First-principles data

HSE06 with spin–orbit coupling run on Bi6GeSe10 (R-3m, no. 166), electrons finished: Seebeck coefficient at 600 K and a carrier concentration of 1e+18 cm⁻³ = -168 μV/K, Seebeck coefficient at 600 K and a carrier concentration of 1e+19 cm⁻³ = -165 μV/K, Seebeck coefficient at 600 K and a carrier concentration of 1e+20 cm⁻³ = -77 μV/K
DFT-r2SCAN run on Sc5CuAl4 (P4/mmm, no. 123) finished: ε′(633 nm) = -0.70, ε2 at 633 nm = 21
DFT-r2SCAN run on Ba2AgCuBi2 (P-6m2) finished: E_f = -0.72 eV/atom
GW (G0W0@r²SCAN) run on InAl2Sb3 (Cc, no. 9) finished: theoretical E_gap = 1.77 eV
DFT-r2SCAN run on Ti4MnRu3 (P4/mmm, no. 123) finished: avg. Bader vol. (Ti) = 9.6 Å^3, avg. Bader vol. (Mn) = 17.0 Å^3, avg. Bader vol. (Ru) = 19.9 Å^3
HISS run on Y2PtZn (P4/mmm, no. 123) finished: bulk modulus B = 87 GPa
r²SCAN+SOC run on Ba2MgP2 (Cmc2_1, no. 36) finished: theoretical E_gap = 1.24 eV
r²SCAN+rVV10 run on amorphous Ge0.44Se0.39Sb0.17 (remark: a learned potential made the glass; this method failed its lab check; its conductivities tend to be low) finished: κAF at 600 K = 0.199 W/m-K
DFT-r2SCAN run on SrLaPd4Sn2 (P-6m2, no. 187) finished: shortest Pd–Sn bond length = 2.72 Å, shortest La–Pd bond length = 2.99 Å, shortest Sr–Pd bond length = 3.18 Å
DFT-r2SCAN run on Ta/a-HfSiO4 interface (remark: a learned potential made the glass; this method failed a lab check: effective work function on HfO₂) finished: gate electrode EWF = 4.10 eV
DFT-r2SCAN run on Co3Pd (P6_3/mmc, no. 194) finished: average interband dielectric loss factor ε″ over the 800–2500 nm band = 38
DFT-r2SCAN run on CsAsBrF3 (P-1) finished: elastic stiffness constant C24 = -0.2 GPa, elastic stiffness constant C25 = 0.1 GPa, elastic stiffness constant C26 = -0.9 GPa, elastic stiffness constant C34 = -4.2 GPa, elastic stiffness constant C35 = 0.3 GPa, elastic stiffness constant C36 = -2.8 GPa
DFT-r2SCAN run on Ba2NdRuO6 (C2/m, no. 12) finished: mean local plus induced spin moment per Ru atom = 2.91 μ_B
DFT-PBEsol run on CrVZrN3 (P3m1, no. 156) finished: E_f = -1.17 eV/atom
r²SCAN+U run on ZnCrP2O7 (P-1, no. 2) finished: Curie–Weiss temperature = 0.57 K
DFT-r2SCAN run on LaPtAl4 (Cmcm, no. 63) (remark: metallic, and in good metals electrons carry most of the heat) finished: κel at 300 K from the Wiedemann–Franz relation = 28 W/m-K, Pugh's ratio B/G = 1.55, speed of sound (longitudinal) = 5.20 km/s, vt = 3.06 km/s, Debye sound velocity vD = 3.40 km/s, ΘD = 375 K, amorphous limit of the lattice thermal conductivity = 0.87 W/m-K
HSE06 with spin-orbit coupling where it matters, averaged at 300 K, over all directions run on AgCd2InS4 (Cm) finished: average hole effective mass (HSE06) = 0.87 mₑ
DFT-r2SCAN run on AgIn4 (R-3m, no. 166) finished: E_f = 0.02 eV/atom
DFT-HSE06 run on MgGa2SnO6 (R3, no. 146) finished: theoretical Eg^dir = 4.59 eV, ρ = 6.07 g cm⁻³, energy above the convex hull of competing phases = 65 meV per atom
DFT (LDA) run on AuCoS2 (P2/c, no. 13), (010) facet, 9.9-Å-thick slab (remark: doubtful: it includes the strain energy of another functional's geometry) finished: γ_surf = 0.96 J/m2
r²SCAN with HSE06 band edges run on K2UO4 (I4/mmm, no. 139), point defect Sr(K) finished: N_unpaired (q = +1) = 0.00, N_unpaired (q = 0) = 1
DFT-r2SCAN run on Pt3Au (Pm-3m, no. 221) finished: bare conduction-electron plasma energy Ep = 7.03 eV, LSPR quality factor −ε′/ε″ (λ = 633 nm) = 0.92, solar absorptance of an opaque sample = 23 %, visible light transmittance of a 10 nm film = 21 %, average interband dielectric loss factor ε″ over the 800–2500 nm band = 50
DFT-r2SCAN run on YNi3Be2 (P6/mmm, no. 191) finished: shortest Ni–Be bond length = 2.23 Å, shortest Y–Be bond length = 2.87 Å
DFT-r2SCAN run on Y2SiAs (Cmcm, no. 63) finished: Vzz(Si) = -4.01 ×10²¹ V/m², ηQ(Si) = 0.22, Vzz(As) = -2.01 ×10²¹ V/m², ηQ(As) = 0.57, absolute value of the nuclear quadrupole coupling constant of arsenic = 15.1 MHz, highest nuclear quadrupole resonance frequency of arsenic = 7.97 MHz
r²SCAN+rVV10 with HSE06 band edges run on antiperovskite Sr3SnO (Pm-3m, no. 221), point defect V(O) (remark: further charges may be stable) finished: N_unpaired (q = +1) = 1, N_unpaired (q = 0) = 0.00
DFT-r2SCAN run on RuIrO4 (Cmmm, no. 65) finished: worst-axis ρ0λ = 31.1 ×10⁻¹⁶ Ω m²
DFT-r2SCAN run on Y2RhIr4Ge3 (P-4m2, no. 115) finished: absorptive part of the interband relative permittivity at 0.5 eV = 62, absorptive part of the interband relative permittivity at 0.75 eV = 34, absorptive part of the interband relative permittivity at 1 eV = 27, absorptive part of the interband relative permittivity at 1.25 eV = 29, absorptive part of the interband relative permittivity at 1.5 eV = 27, absorptive part of the interband relative permittivity at 2 eV = 19
r²SCAN+U run on ZnMnTeO6 (P-31c, no. 163) finished: Vzz(Zn) = -0.50 ×10²¹ V/m², ηQ(Zn) = 0.02, absolute value of the nuclear quadrupole coupling constant of zinc = 1.47 MHz, highest nuclear quadrupole resonance frequency of zinc = 0.440 MHz, Vzz(Mn) = 0.62 ×10²¹ V/m², ηQ(Mn) = 0.03
r²SCAN+U+rVV10 run on TiOBr (Pmmn, no. 59), at a temperature of 300 K finished: median speed of the phonons responsible for heat conduction along the easiest heat-flow direction = 2.8 km/s, median relaxation time of heat-carrying phonons along the highest-κ direction = 5.8 ps
DFT-r2SCAN run on Sr3Zn2In9 (Immm) finished: ε′(633 nm) = -9.6, ε2 at 633 nm = 25
DFT-r2SCAN run on Ti4AuSiN2 (P-6m2, no. 187) finished: mean net atomic charge of Ti from Bader analysis = 1.52 e, mean net atomic charge of Au from Bader analysis = -1.20 e, mean net atomic charge of Si from Bader analysis = -1.14 e, mean net atomic charge of N from Bader analysis = -1.88 e
GW (G0W0@HSE06) run on Ca2HgZnTe4 (R3m, no. 160) finished: theoretical E_gap = 1.66 eV